Computed values

AuRbICl (Cm, no. 8), on the lattice of KAuICl by G0W0+BSE => lowest direct exciton binding energy 2.059 eV, n_BSE(589 nm) 1.702
DyPdBi (F-43m), at 300 K by r2SCAN => frequency at which the normalised accumulated lattice thermal conductivity for 100 nm crystallites reaches 50% 67 cm⁻¹, frequency at which the normalised accumulated lattice thermal conductivity for 100 nm crystallites reaches 90% 114 cm⁻¹
ordered SrRu2GeAs0.5P0.5 (Amm2, no. 38), -1% biaxial strain in the (100) plane by AM05 => electronic density of states near the Fermi level (within about 0.2 eV) 0.446 states/eV per atom, elastic strain energy 2.525 meV/atom, average in-plane stress (tensile positive) -2.195 GPa
RuRh2O6 (P4_2/mnm, no. 136) by r2SCAN => magnetization M 0.00 Bohr magnetons per atom
TaMoSe4 (P-6m2, no. 187) by rVV10 => lowest zone-center optical phonon frequency (negative if imaginary) 19.61 cm⁻¹
BaSr2MnS4 (Cmcm) by r²SCAN+rVV10 => B_0 50 GPa
BiMg2VO6 (Pnma) by r²SCAN0 => ΔH_f -2.48 eV per atom
BaCaF2Br2 (P4mm) by r2SCAN => ΔH_f -3.39 eV per atom
IrLaGe (P4/nmm, no. 129) by r²SCAN+rVV10 => ρ_calc 10.27 g/cm3, E_hull (compound itself excluded from the hull) 53 meV/atom, cohesive energy (E_coh) 6.16 eV per atom
AgCu2SbS4 (I-42m), Ho on Ag's site by r²SCAN with HSE06 band edges (remark: further charges may be stable; 4f levels left out) => ε(2+/0) − E_v 0.55 eV, E_c − ε(2+/0) 0.16 eV
FeKSiO4 (Cc, no. 9), start: r²SCAN by G₀W₀@r²SCAN => r2SCAN+G0W0 band gap 5.24 eV, minimum direct quasiparticle gap within a single spin channel (G_0W_0, r²SCAN starting point) 5.24 eV, spin splitting of the conduction band edge (r2SCAN+G0W0) 0.00 eV, VBM spin splitting from G0W0 with an r2SCAN starting point 0.00 eV
Sc2CF2 (P-3m1, no. 164), C_{F} by DD-RSH-CAM => ε(3+/2+) − E_v 1.13 eV, E_c − ε(3+/2+) 1.07 eV, ε(2+/1+) − E_v 1.22 eV, E_c − ε(2+/1+) 0.99 eV